First-principles data

Q: What does Boltzmann equation in r2SCAN, with Be's mass set to 24.3 give for tetragonal Al2BeN4Si (space group I-42m, no. 121) (temperature: 300, grain: 20, mass of: Be, mass: 24.3)?
A: The mean lattice thermal conductivity in grains of 20 nm at 300 K by the Boltzmann equation in r2SCAN, with one element's mass changed is 16.78 W/(m K).

Q: What does Boltzmann equation in r2SCAN, with O's mass set to 40 give for corundum-type rhodium(III) oxide (temperature: 300, grain: 20, mass of: O, mass: 40.0)?
A: The mean lattice thermal conductivity in grains of 20 nm at 300 K by the Boltzmann equation in r2SCAN, with one element's mass changed is 11.37 W/(m K).

Q: What does Boltzmann equation in r2SCAN, with Al's mass set to 10.8 give for AlC2P (space group I-42d) (temperature: 300, grain: 20, mass of: Al, mass: 10.8)?
A: The mean lattice thermal conductivity in grains of 20 nm at 300 K by the Boltzmann equation in r2SCAN, with one element's mass changed is 27.35 W/(m K).